DFT (PBE) run on TlMgGd (No. 194) finished: unit cell volume = 157.0 Å³, number of atoms in the cell = 6
DFT-LDA run on La₂Mg₂Sb₂C (No. 139) finished: unit cell volume = 332.4 Å³, number of atoms in the cell = 14